Calculated properties

r²SCAN run on PdMg (P4/mmm, tetragonal) finished: Re(ε) at 633 nm = -9.3, Im(ε) at 633 nm = 8.7
r²SCAN+rVV10 run on amorphous Al55Si40B5 oxide (remark: a learned potential made the glass) finished: mean Born charge of Al = 2.72 e, mean Born charge of B = 2.15 e, mean Born charge of O = -1.69 e, mean Born charge of Si = 3.19 e
r²SCAN run on Ni5Fe (C2/m, monoclinic) finished: net spin moment = 1.1 μ_B/atom
r²SCAN run on Ir3V (Pm-3m, cubic) finished: energy of the highest-frequency phonon mode = 35 meV
r²SCAN+rVV10 run on Ru2Ca2BaO7 (P4_2/mnm, tetragonal) finished: calculated density = 5.81 g cm⁻³, energy relative to competing phases = 52 meV per atom, cohesive energy (E_coh) = 5.61 eV per atom, electronic DOS g(EF) = 0.21 per eV per atom
r²SCAN with HSE06 band edges run on B-type dysprosium oxide, hafnium atom occupying a dysprosium lattice site (Hf_Dy), Wyckoff 4i, x = 0.47, y = 0, z = 0.19, growth conditions giving the defect its lowest formation energy finished: formation energy with the Fermi level at midgap = -1.62 eV
r²SCAN+rVV10 run on Ta2Se (P4/nmm, tetragonal) finished: n(Ta 5d) per atom summed over filled states = 4.0, centroid of the occupied Ta 5d PDOS (EF = 0) = -2.74 eV, n(Se 4p) per atom summed over filled states = 4.4, centroid of the occupied Se 4p PDOS (EF = 0) = -5.16 eV
r²SCAN+rVV10 run on CuK2Te2 (C2/m, monoclinic) finished: Cu 3d projected DOS at the Fermi level (states/eV per Cu atom) = 0.21, Te 5s projected DOS at the Fermi level (states/eV per Te atom) = 0.011, Te 5p projected DOS at the Fermi level (states/eV per Te atom) = 0.54
TM run on Al5NbTi6 (P2/m, monoclinic), [100]–[010] shear strain: +4.5% finished: density of states within about 0.4 eV of the Fermi energy = 0.831 states/eV per atom
PBEsol run on AgRbF6 (R-3, rhombohedral) finished: bulk modulus B0 = 15 GPa
r²SCAN run on Rh6YCaB4 (Pmmm, orthorhombic) finished: μ_Y = 0.12 Bohr magnetons
r²SCAN run on TiEuLiO4 (Pbcm, orthorhombic) finished: n(O 2p) per atom summed over filled states = 4.9, oxygen 2p band centre (filled states only, valence band top at zero) = -2.78 eV
r²SCAN run on Cu4La3P4O2 (I4/mmm, tetragonal) finished: principal EFG component Vzz at the Cu site = -4.82 ×10²¹ V/m², asymmetry parameter of the electric field gradient at Cu = 0.50, magnitude of e²qQ/h at the Cu site = 25.7 MHz, highest ν_NQR(Cu) = 13.4 MHz, principal EFG component Vzz at the O site = 0.94 ×10²¹ V/m², asymmetry parameter of the electric field gradient at O = 0.00
r²SCAN run on IrP4 (P2_1/c, monoclinic) finished: n(Ir 5d) per atom summed over filled states = 7.9, centroid of the occupied Ir 5d PDOS (EF = 0) = -4.26 eV, n(P 3p) per atom summed over filled states = 3.4, centroid of the occupied P 3p PDOS (EF = 0) = -5.72 eV
r²SCAN+U shifted to the HSE06 gap run on SnFeLi2O4 (C2/c, monoclinic) finished: calculated offset of the absorption onset above the band gap = 1.14 eV, direct optical absorption onset E_onset at 10 μm⁻¹ = 4.73 eV, α_dir(589 nm) = 0.00 per μm, limiting efficiency of a 0.5-micrometre-thick solar cell based on the direct absorption spectrum = 5.3 %
MS-PBEl run on Al5AsSb4(100) slab (Imm2, orthorhombic), film thickness 8.6 Å finished: surface electron affinity (EA) = 4.0 eV
r²SCAN+SOC run on C28H24N8O10Zn (P-1, triclinic) finished: SOC-induced valence-band spin splitting = 0.00 meV, valence-band spin-splitting constant = 0.00 eV Å, spin splitting of the conduction band = 0.00 meV, linear spin-splitting coefficient of the conduction band = 0.00 eV Å
HSE06 run on Tl3La2CeTe6 (C2/m) finished: calculated minimum direct energy gap = 2.11 eV
r²SCAN with HSE06 band edges run on huntite-type holmium aluminum borate, vacant oxygen site (Va_O), Wyckoff position 18f (0.03, 0.22, 0.19), at the chemical potential limit most favorable to the defect (remark: further charges may be stable) finished: formation energy with the Fermi level at midgap = 1.96 eV
r²SCAN run on Nb4Co5As5 (I-4) finished: static εr = 28
r²SCAN run on GaZnAg2 (Imm2, orthorhombic) finished: average Bader volume of Ag = 17.5 Å3, average Bader volume of Zn = 14.1 Å3, average Bader volume of Ga = 15.8 Å3
PBEsol run on Cu2SiTe3 (Imm2) finished: lowest optical phonon frequency at Γ (imaginary shown as negative) = 46.21 1/cm, mean κ_lat (T = 300 K) = 10.12 W m⁻¹ K⁻¹, average lattice thermal conductivity of the isotopically pure crystal at room temperature = 10.40 W m⁻¹ K⁻¹
HSE06 run on Ga2PtRh2IrMn2 (P-4m2, tetragonal) finished: density of states within about 0.4 eV of the Fermi energy = 0.131 states/eV per atom, degree of spin polarisation around EF = 22.17 %, highest spin moment of any atom = 4.157 Bohr magnetons
r²SCAN run on sodium alanate (NaAlH4) (I4_1/a, tetragonal) finished: electron effective mass = 0.61 mₑ